DFT results

Task: estimate the r2SCAN+U result for MnInO₃ (space group P6₃/mmc).
Answer: energy above hull 7 meV/atom and density 6.22 g/cm³

When BiCrO3 (C2/c) is measured, the Curie-Weiss temperature is -351 K (fit 250-400 K, Curie-Weiss fit).
Q: What does r2SCAN meta-GGA give for BiCrO₃ (space group P2₁/c)?
A: The Curie Weiss temperature is -164 K, the fastest magnon speed is 12 km/s and the slowest magnon speed is 2.7 km/s.

Q: What does MACE-MPA-0 (machine-learned potential) give for Ag substituting for Zr in Co2ZrSi2 (space group I4/mmm) (1 in 5)?
A: The substitution energy is 3.7 eV.

Task: estimate the r2SCAN meta-GGA result for Ba₂RhN₂ (space group I4/mmm).
Answer: elastic constant (C11) 79.7 GPa, elastic constant (C12) 57.9 GPa, elastic constant (C13) 41.9 GPa, elastic constant (C33) 125 GPa, elastic constant (C44) 18.5 GPa and elastic constant (C66) 40.1 GPa

Task: estimate the r2SCAN meta-GGA result for weberite-type Y₃TaO₇ (space group C222₁).
Answer: refractive indices for light polarised (along a) 2.059, refractive indices for light polarised (along b) 2.059 and refractive indices for light polarised (along c) 2.023

Q: What does r2SCAN+rVV10 with HSE06 band edges give for a film of CuRhO₂ (011̄2) on ZnAl₂Te₄ (100)?
A: The valence offset (film less substrate) is -0.448 eV and the conduction offset (film less substrate) is -0.353 eV.

Task: estimate the r2SCAN+rVV10 result for Ba₄InTe₅ (space group I4).
Answer: energy above hull 96 meV/atom, cohesive energy 4.09 eV/atom, density 5.23 g/cm³ and formation energy with spin-orbit coupling -1.677 eV/atom

Task: estimate the HSE06 hybrid DFT result for a B-on-Se substitution in rocksalt ScSe (space group Fm3̄m) (1 in 16) (remark: doubtful).
Answer: substitution energy 0.9 eV

Q: What does r2SCAN+rVV10 give for Rb3ErBi2S6 (space group C2/m) (remark: 4f levels left out)?
A: The energy above hull is 0.0 meV/atom, the density is 5.17 g/cm³ and the formation energy with spin-orbit coupling is -1.301 eV/atom.

Task: estimate the r2SCAN meta-GGA result for Ca₃YPd₄ (space group P4/mmm).
Answer: shear modulus 28.1 GPa, Young's modulus 73.6 GPa, Poisson ratio 0.31, density 6.10 g/cm³, hydrostatic bulk modulus 64.8 GPa and universal anisotropy index 0.02

Q: What does r2SCAN with HSE06 band edges give for a Pt antisite on the Ca site in Ca₂Pt₃O₈ (space group R3̄m) (remark: further charges may be stable)?
A: The unpaired electrons (charge 0) is 0.00 and the unpaired electrons (charge -2) is 2.

Task: estimate the r2SCAN meta-GGA result for BaAl₂ (space group C2/m).
Answer: permittivity at 633 nm (ε1) 6.0 and permittivity at 633 nm (ε2) 16